We ran r2SCAN on K2DyHoO4 (P2/m) and found that its electron density-of-states effective mass is 1.2 mₑ, its N_c at 300 K is 3.2e+19 cm^-3, its ΔE to next CB is 0.02 eV, its hole effective mass m_h* is 2.0 mₑ, its hole DOS mass m_dh is 4.1 mₑ and its VB effective density of states at 300 K is 2.1e+20 cm^-3.

When CaTi3(BO3)4 (C2) is calculated with r2SCAN+U, the electron density-of-states effective mass is 24 mₑ, the N_c at 300 K is 3e+21 cm^-3, the separation between the lowest conduction band and the next one of the same spin is 0.00 eV, the hole DOS mass m_dh is 24 mₑ, the VB effective density of states at 300 K is 3e+21 cm^-3 and the energy separation to the next valence band of the same spin is 0.02 eV.

When K2Ag2SnTe4 (Fmm2) is calculated with r2SCAN+rVV10, the electron density-of-states effective mass is 0.37 mₑ, the N_c at 300 K is 5.6e+18 cm^-3, the ΔE to next CB is 1.89 eV, the hole effective mass m_h* is 0.56 mₑ, the hole DOS mass m_dh is 0.83 mₑ and the VB effective density of states at 300 K is 1.9e+19 cm^-3.

We ran r2SCAN on BaB2O3(OH)2 (P2/c) and found that its electron density-of-states effective mass is 0.55 mₑ, its N_c at 300 K is 1e+19 cm^-3, its ΔE to next CB is 0.60 eV, its hole effective mass m_h* is 2.2 mₑ, its hole DOS mass m_dh is 4.6 mₑ and its VB effective density of states at 300 K is 2.5e+20 cm^-3.

When Ca2OsH6 (Fm-3m) is calculated with r2SCAN, the electron density-of-states effective mass is 1.6 mₑ, the N_c at 300 K is 4.8e+19 cm^-3, the ΔE to next CB is 0.91 eV, the hole effective mass m_h* is 8.3 mₑ, the hole DOS mass m_dh is 29 mₑ and the VB effective density of states at 300 K is 3.9e+21 cm^-3.

We ran r2SCAN+rVV10 on KLiThTe3 (Cmcm) and found that its electron density-of-states effective mass is 0.81 mₑ, its N_c at 300 K is 1.8e+19 cm^-3, its ΔE to next CB is 0.10 eV, its hole effective mass m_h* is 1.3 mₑ, its hole DOS mass m_dh is 3.6 mₑ and its VB effective density of states at 300 K is 1.7e+20 cm^-3.

We ran r2SCAN+U on TiGeMoO6 (P-31c) and found that its electron density-of-states effective mass is 5.5 mₑ, its N_c at 300 K is 3.2e+20 cm^-3, its separation between the lowest conduction band and the next one of the same spin is 0.00 eV, its hole effective mass m_h* is 2.6 mₑ, its hole DOS mass m_dh is 4.1 mₑ and its VB effective density of states at 300 K is 2.1e+20 cm^-3.

We ran r2SCAN on kyawthuite (bismuth antimonate) (C2/c) and found that its electron density-of-states effective mass is 1.4 mₑ, its N_c at 300 K is 4.1e+19 cm^-3, its ΔE to next CB is 0.74 eV, its hole effective mass m_h* is 2.5 mₑ, its hole DOS mass m_dh is 4.1 mₑ and its VB effective density of states at 300 K is 2.1e+20 cm^-3.

When CeThN3H (P3m1) is calculated with r2SCAN, the electron density-of-states effective mass is 25 mₑ, the N_c at 300 K is 3.2e+21 cm^-3, the ΔE to next CB is 0.11 eV, the hole effective mass m_h* is 1.6 mₑ, the hole DOS mass m_dh is 3.4 mₑ and the VB effective density of states at 300 K is 1.6e+20 cm^-3.

We ran r2SCAN on Ti2Pd2SnGe (Pm) and found that its electron density-of-states effective mass is 2.5 mₑ, its N_c at 300 K is 9.6e+19 cm^-3, its ΔE to next CB is 0.00 eV, its hole effective mass m_h* is 1.2 mₑ, its hole DOS mass m_dh is 3.6 mₑ and its VB effective density of states at 300 K is 1.7e+20 cm^-3.

When RbSb2 (C2/m) is calculated with r2SCAN+rVV10, the electron density-of-states effective mass is 0.59 mₑ, the N_c at 300 K is 1.1e+19 cm^-3, the ΔE to next CB is 0.57 eV, the hole effective mass m_h* is 0.67 mₑ, the hole DOS mass m_dh is 0.79 mₑ and the VB effective density of states at 300 K is 1.8e+19 cm^-3.

We ran r2SCAN on SrBi2OsO8 (Cmmm) and found that its electron density-of-states effective mass is 0.48 mₑ, its N_c at 300 K is 8.4e+18 cm^-3, its ΔE to next CB is 0.96 eV, its hole effective mass m_h* is 0.43 mₑ, its hole DOS mass m_dh is 1.5 mₑ and its VB effective density of states at 300 K is 4.6e+19 cm^-3.

We ran r2SCAN on Mg2WMoN4 (P-6m2) and found that its electron density-of-states effective mass is 2.3 mₑ, its N_c at 300 K is 8.5e+19 cm^-3, its ΔE to next CB is 0.63 eV, its hole effective mass m_h* is 0.42 mₑ, its hole DOS mass m_dh is 0.48 mₑ and its VB effective density of states at 300 K is 8.3e+18 cm^-3.

We ran r2SCAN+rVV10 on C10H8ClN3O4 (P-1) and found that its electron density-of-states effective mass is 2.0 mₑ, its N_c at 300 K is 7e+19 cm^-3, its ΔE to next CB is 0.05 eV, its hole effective mass m_h* is 4.0 mₑ, its hole DOS mass m_dh is 4.2 mₑ and its VB effective density of states at 300 K is 2.1e+20 cm^-3.

When K2Li2CdF6 (C2/m) is calculated with r2SCAN, the electron density-of-states effective mass is 0.65 mₑ, the N_c at 300 K is 1.3e+19 cm^-3, the ΔE to next CB is 3.41 eV, the hole effective mass m_h* is 4.3 mₑ, the hole DOS mass m_dh is 8.6 mₑ and the VB effective density of states at 300 K is 6.4e+20 cm^-3.

We ran r2SCAN on CaYCuS3 (P21/m) and found that its electron density-of-states effective mass is 1.4 mₑ, its N_c at 300 K is 4e+19 cm^-3, its ΔE to next CB is 0.58 eV, its hole effective mass m_h* is 1.3 mₑ, its hole DOS mass m_dh is 4.8 mₑ and its VB effective density of states at 300 K is 2.7e+20 cm^-3.

We ran r2SCAN+rVV10 on Li3LuBr6 (C2/c) and found that its electron density-of-states effective mass is 2.4 mₑ, its N_c at 300 K is 9.3e+19 cm^-3, its ΔE to next CB is 0.09 eV, its hole effective mass m_h* is 1.9 mₑ, its hole DOS mass m_dh is 3.0 mₑ and its VB effective density of states at 300 K is 1.3e+20 cm^-3.

When tavorite iron fluorosulfate (C2/c) is calculated with r2SCAN+U, the electron density-of-states effective mass is 12 mₑ, the N_c at 300 K is 1e+21 cm^-3, the separation between the lowest conduction band and the next one of the same spin is 0.00 eV, the hole effective mass m_h* is 7.3 mₑ, the hole DOS mass m_dh is 13 mₑ and the VB effective density of states at 300 K is 1.1e+21 cm^-3.

We ran r2SCAN+U on Rb2LiCrO4 (Fddd) and found that its electron density-of-states effective mass is 9.2 mₑ, its N_c at 300 K is 7e+20 cm^-3, its separation between the lowest conduction band and the next one of the same spin is 0.00 eV, its hole DOS mass m_dh is 21 mₑ, its VB effective density of states at 300 K is 2.5e+21 cm^-3 and its energy separation to the next valence band of the same spin is 0.00 eV.

When iron(II) titanate (P1) is calculated with r2SCAN+U, the electron density-of-states effective mass is 11 mₑ, the N_c at 300 K is 9.3e+20 cm^-3, the separation between the lowest conduction band and the next one of the same spin is 0.01 eV, the hole effective mass m_h* is 27 mₑ, the hole DOS mass m_dh is 17 mₑ and the VB effective density of states at 300 K is 1.8e+21 cm^-3.

We ran r2SCAN+rVV10 on C8H10N2O4 (P-1) and found that its electron density-of-states effective mass is 4.8 mₑ, its N_c at 300 K is 2.7e+20 cm^-3, its ΔE to next CB is 0.06 eV, its hole effective mass m_h* is 9.8 mₑ, its hole DOS mass m_dh is 8.1 mₑ and its VB effective density of states at 300 K is 5.8e+20 cm^-3.

We ran r2SCAN on Mg3ZnO4 (R-3m) and found that its electron density-of-states effective mass is 0.37 mₑ, its N_c at 300 K is 5.7e+18 cm^-3, its ΔE to next CB is 2.44 eV, its hole effective mass m_h* is 3.1 mₑ, its hole DOS mass m_dh is 5.5 mₑ and its VB effective density of states at 300 K is 3.3e+20 cm^-3.

When NaLi2AsBr6 (R3) is calculated with r2SCAN+rVV10, the electron density-of-states effective mass is 12 mₑ, the N_c at 300 K is 1e+21 cm^-3, the ΔE to next CB is 0.00 eV, the hole effective mass m_h* is 2.9 mₑ, the hole DOS mass m_dh is 7.7 mₑ and the VB effective density of states at 300 K is 5.4e+20 cm^-3.

When V2OF5 (P1) is calculated with r2SCAN+U, the electron density-of-states effective mass is 12 mₑ, the N_c at 300 K is 1e+21 cm^-3, the separation between the lowest conduction band and the next one of the same spin is 0.06 eV, the ΔE from CBM to opposite-spin CBM is 0.09 eV, the hole effective mass m_h* is 19 mₑ and the hole DOS mass m_dh is 11 mₑ.